DFT results

Ti2VCo (P4/mmm) by DFT-r2SCAN -> principal component of the electric field gradient at the titanium site 0.85 ×10²¹ V/m², asymmetry parameter η of the Ti EFG tensor 0.81, magnitude of the Ti quadrupole coupling constant 5.10 MHz, highest Ti NQR frequency 1.02 MHz, principal component of the electric field gradient at the vanadium site 3.56 ×10²¹ V/m², asymmetry parameter η of the V EFG tensor 0.00
PtNiS₄ (P2/m), 2D form, 1L by r²SCAN+D3(BJ) -> energy of cleavage 0.42 J/m²
Sr₂SbTaO₆ (Fm3̄m), at 6 GPa by WC (remark: doubtful: it includes the strain energy of another functional's geometry) -> enthalpy difference with respect to the R3̄ structure 112.9 meV/atom
Cs₂MgH₄ (I4/mmm), biaxially strained by -2.4% in the (100) plane by DFT-r2SCAN -> lowest zone-centre optic mode frequency (negative when imaginary) 63.21 cm-1, mean electronic dielectric constant ε_∞ 3.446, isotropically averaged refractive index n(λ → ∞) 1.856
Na3Nd2SmTe6 (C2/m) by r²SCAN+rVV10 -> b-axis hole effective mass 0.48 m_e, hole effective mass along the a axis 0.48 m_e, hole effective mass m_h* normal to the (001) plane 1.4 m_e
InAl₂Sb₃(010) (Cc), terminated by InAlSb₂ over Al₂Sb₂, from the bulk band edges by r²SCAN+rVV10 -> surface EA 3.62 eV
SrCaPtLi (Cm) by DFT-r2SCAN -> volume 30.2 A^3/atom
Ir₂Cu₂Al₃ (I4mm) by PET-OMat-S (machine-learned potential) -> elastic stiffness constant C44 105.8 GPa, Poisson's ratio (Voigt–Reuss–Hill average) 0.335
Zr₂NbTiSi₄ (Pm) by DFT-PBEsol -> volume 16.1 A^3/atom
Zr4CSe5 (C2/m) by DFT-r2SCAN -> width of the hyperbolic region 0.24 eV, average interband dielectric loss factor ε″ over the 800–2500 nm band 5.4
MoCoRh₅In (Pmmm) by HSEsol -> net magnetization 0.16 Bohr magnetons per atom
Li₂PdO₂ (Immm), substitutional C on the O site (CO), growth conditions most conducive to defect formation by r²SCAN with HSE06 band edges (remark: further charges may be stable) -> defect formation energy at the valence band maximum (q = 0) 5.67 eV, defect formation energy at the valence band maximum (q = -1) 9.34 eV
barium titanium trisulfide (P2₁/m) by r²SCAN+rVV10 -> principal component of the electric field gradient at the barium site 7.86 ×10²¹ V/m², asymmetry parameter η of the Ba EFG tensor 0.27, magnitude of the Ba quadrupole coupling constant 44.9 MHz, highest Ba NQR frequency 22.7 MHz, principal component of the electric field gradient at the titanium site 1.72 ×10²¹ V/m², asymmetry parameter η of the Ti EFG tensor 0.62
Cu₅CdBr₁₂ (C2/m) by r²SCAN+U+rVV10 -> calculated band gap E_g 0.83 eV
CaMgAg (Pnma) by DFT-r2SCAN -> bulk modulus 42 GPa
rock-salt HoSe (Fm-3m) by DFT-r2SCAN -> bulk modulus 91 GPa